First-principles data

At the r2SCAN+rVV10 level, RbRh(SO4)2 (space group C2/m) shows a shear modulus μ of 26 GPa and a Young modulus of 66 GPa.
At the PBEsol+DMFT at 600 K with a fixed double counting level, tetragonal Mn4Na3Sb4 (space group #99) (double counting: fixed, kelvin: 600) shows a spectral weight on magnetic ions normalised to the total at the poorer edge of the DMFT energy gap, assigned 0 if there is no gap or a broad band sets it of 0.0 %.
At the DFT-r2SCAN level, Cs2SrSb2O7 (space group C2/c) shows a formation energy from the elements of -1.89 eV per atom.
At the DFT-r2SCAN level, cubic Ta6GeSi (space group #200) shows a density of states within about 0.4 eV of the Fermi energy of 0.878 states/eV per atom.